Sr2MnHfSe5 (Cmc21) by r2SCAN+rVV10 → magnetic moment per formula unit 0.00 μB
CsRbCu2O2 (Amm2, no. 38) by r2SCAN+rVV10 → magnetic moment per formula unit 0.00 μB
Ru4S3OCl4 (P3m1, no. 156) by r2SCAN+rVV10 (remark: another spin order may be lower) → magnetic moment per formula unit 2.43 μB
NiGa3O3 (P1, no. 1) by r2SCAN → magnetic moment per formula unit 0.00 μB
Co2AgAl (P4/mmm, no. 123) by PBEsol (remark: another spin order may be lower) → magnetic moment per formula unit 2.05 μB
Cr3Co (Pm-3n) by LDA → magnetic moment per formula unit 0.61 μB
NaHf2N3 (I4/mmm, no. 139) by r2SCAN → magnetic moment per formula unit 0.00 μB
FeGeAl (I4mm, no. 107) by MGGAC (remark: other calculations of this phase find no net moment) → magnetic moment per formula unit 1.00 μB